Ta2Rh2GaSb in I-42d, no. 122 | r²SCAN | wavenumber of the highest-lying longitudinal polar phonon: 268 cm^-1